* AgAuTe4 [P2/c]: r2SCAN+rVV10 real part of the dielectric function at 633 nm 6.2, imaginary permittivity ε″ at 633 nm 24